According to DFT-r2SCAN, N3TiW2 [P-6m2, #187] has a volume of the conventional unit cell (Z = 1) of 60.39 Å³ and a volume per atom of 10.06 Å³.
According to PET-OMAD-S (machine-learned potential), Heusler Pd2SnY has a volume of the conventional unit cell (Z = 4) of 299.4 Å³.
At the DFT-r2SCAN level, KMo4S8 [P-1, #2] shows a volume of the conventional unit cell of 299.3 Å³, a number of formula units Z of 1 and a volume per atom of 23.02 Å³.
According to r2SCAN+rVV10, CaCsTe3Y [P21/m, #11] has a volume of the conventional unit cell (12 atoms) of 442.6 Å³ and a volume per atom of 36.88 Å³.
According to DFT-HSE06, Al4PN3 [Pm-3m] has a volume of the conventional unit cell (8 atoms) of 82.43 Å³ and a volume per atom of 10.30 Å³.
According to DFT-r2SCAN, CaLaBe2Si2 [P-3m1] has a volume of the conventional unit cell (6 atoms) of 118.7 Å³ and a volume per atom of 19.79 Å³.
According to DFT-PBE, As6B5Ga [Cm, #8] has a volume of the conventional unit cell of 369.9 Å³ and a number of atoms in the cell of 24.
According to HSE06+D3, Cd4HgTe5 [R3m, #160] has a volume of the conventional unit cell (hexagonal axes) of 1005 Å³ and a number of atoms in the cell of 30.
According to r2SCAN+U, HMoO2 [Pmn21, #31] has a volume of the conventional unit cell (8 atoms) of 75.68 Å³.
According to DFT-r2SCAN, Ag2GeMgO4 [I-4, #82] has a volume of the conventional unit cell (Z = 2) of 219.8 Å³ and a volume per atom of 13.74 Å³.
According to DFT-PBEsol, O3SrZr [P4mm, #99] has a volume of the conventional unit cell of 71.70 Å³ and a number of formula units Z of 1.
At the r2SCAN+rVV10 level, Cd2Ga2S5 [R3m, #160] shows a volume of the conventional unit cell (hexagonal axes, Z = 3) of 586.7 Å³ and a volume per atom of 21.73 Å³.
At the r2SCAN+D3(BJ) level, Al3As2B5N6 [Pmm2, #25] shows a volume of the conventional unit cell of 208.8 Å³ and a number of formula units Z of 1.
At the DFT-PBE level, NbO4Y [P2/c, #13] shows a volume of the conventional unit cell of 150.3 Å³, a number of formula units Z of 2 and a volume per atom of 12.52 Å³.
At the rev-vdW-DF2 level, MoSe6Te2V3 [Pm, #6] shows a volume of the conventional unit cell of 256.4 Å³, a number of atoms in the cell of 12 and a volume per atom of 21.37 Å³.
According to PET-OMAD-S (machine-learned potential), GaInN3Sc [P3m1, #156] has a volume of the conventional unit cell (6 atoms) of 66.23 Å³.
According to PBE+D3(BJ), GaInSe2 [R3m, #160] has a volume of the conventional unit cell (hexagonal axes) of 319.6 Å³, a number of formula units Z of 3 and a volume per atom of 26.63 Å³.
According to DFT-HSE06, HfRh2Ga [Immm] has a volume of the conventional unit cell (8 atoms) of 122.0 Å³ and a volume per atom of 15.26 Å³.
According to DFT-r2SCAN, FeIr2La2 [C2/c, #15] has a volume of the conventional unit cell (Z = 4) of 437.2 Å³.
At the SevenNet-l3i5 (machine-learned potential) level, FeSc5Zn4 [P4/mmm, #123] shows a volume of the conventional unit cell of 180.1 Å³ and a number of atoms in the cell of 10.
According to PET-OMAD-S (machine-learned potential), Nb4Pt [Fmmm, #69] has a volume of the conventional unit cell (20 atoms) of 339.4 Å³.
At the r2SCAN+SOC level, Mo5N3W [P3m1, #156] shows a volume of the conventional unit cell of 107.7 Å³ and a number of atoms in the cell of 9.
According to DFT-PBEsol, In3Na5O4 [Cm, #8] has a volume of the conventional unit cell (24 atoms) of 496.1 Å³.
At the DFT-r2SCAN level, Ag4Cs3KO4 [P1, #1] shows a volume of the conventional unit cell (12 atoms) of 346.8 Å³.